compound, symmetry, theory, energy relative to the P4/mmm order [meV/atom]
ordered Ba0.75Ca0.25S, "Pmma, no. 51", GGA-PBEsol, -1.871